Calculated properties

At the r²SCAN+rVV10 level, Ca3Ir in #63 shows an interlayer d-spacing of the bulk of 6.07 angstrom and a minimum interlayer atom–atom distance of 3.87 angstrom. At the r²SCAN+rVV10 level, Ba2NiGa in #160 shows an interlayer d-spacing of the bulk of 8.65 angstrom and a minimum interlayer atom–atom distance of 4.92 angstrom.